We ran r²SCAN on Fe6CN in R-3, #148 and found that its logarithmic volume derivative of the magnetic moment is 1.03 and its hydrostatic bulk modulus is 172 GPa.
We ran r²SCAN on Ti4VMn5 in P4/mmm, #123 and found that its logarithmic volume derivative of the magnetic moment is 3.24 and its hydrostatic bulk modulus is 84.8 GPa.